Calculated properties

In3Ga2Al3P3N5 [Cm]
functional: GGA-PBEsol
cell volume (32 atoms): 500.7 Å³

Al₃P₂As [P3m1, trigonal]
functional: revPBE+D3(BJ)
cell volume (Z = 1): 124.7 Å³

Ta₂Ti [I4/mmm, tetragonal]
functional: BEEF-vdW
cell volume: 107.5 Å³
number of formula units Z: 2
volume per atom: 17.92 Å³

Bi₆Au₂Pt [P3̄1m, trigonal]
functional: r²SCAN+rVV10
cell volume (Z = 1): 254.5 Å³

NaB6 [Pm-3m]
functional: r²SCAN
cell volume: 71.47 Å³
number of formula units Z: 1

SnBePSb [Cc, monoclinic]
functional: PET-MAD-S 1.6 (machine-learned potential)
cell volume (Z = 4): 377.0 Å³

C₄H₆Cl₁₀Sn₄ [P1̄, triclinic]
functional: rVV10
cell volume (Z = 1): 486.6 Å³
volume per atom: 20.27 Å³

TiCuKS₃ [Cmcm, orthorhombic]
functional: r²SCAN
cell volume (Z = 4): 482.2 Å³

Ga3Al3SbP2As3 [Cm]
functional: vdW-DF2
cell volume: 603.9 Å³
number of atoms in the cell: 24

TaCu₃SeS₃ [R3m, rhombohedral]
functional: GGA-PBEsol
cell volume (hexagonal axes, 24 atoms): 488.4 Å³

OsGe₂ [C2/m, monoclinic]
functional: vdW-DF-cx
cell volume: 187.2 Å³
number of formula units Z: 4
volume per atom: 15.60 Å³

ZnSc₂S [Cmcm, orthorhombic]
functional: r²SCAN
cell volume: 295.7 Å³
number of atoms in the cell: 16

elpasolite-type InAgCs₂F₆
functional: GGA-PBEsol
cell volume: 731.9 Å³
number of atoms in the cell: 40
volume per atom: 18.30 Å³

In₃Al₃P₂As₃Sb [Pmm2, orthorhombic]
functional: GGA-PBEsol
cell volume: 304.9 Å³
number of formula units Z: 1

In₃Se [R3̄m, rhombohedral]
functional: r²SCAN+rVV10
cell volume (hexagonal axes, 12 atoms): 313.6 Å³

CuIr₂ [P3̄m1, trigonal]
functional: r²SCAN
cell volume: 40.47 Å³
number of formula units Z: 1